RbEr(SeO3)Cl2 (P21/c) by r2SCAN -> bulk/shear modulus ratio 2.07, vl 3.53 km s⁻¹, speed of sound (transverse waves) 1.91 km s⁻¹, average elastic wave velocity vm 2.14 km s⁻¹, T_Debye 221 K, minimal lattice thermal conductivity (k_min) 0.50 W/m·K